compound & space group & functional & result \\
\hline
orthorhombic Cu4I2O & P222, no. 16 & r2SCAN+rVV10 & volume of the conventional unit cell 583.5 Å³; number of atoms in the cell 28 \\
Zr4CoPd & I422 & PET-OMat-S (machine-learned potential) & volume of the conventional unit cell (12 atoms) 232.4 Å³ \\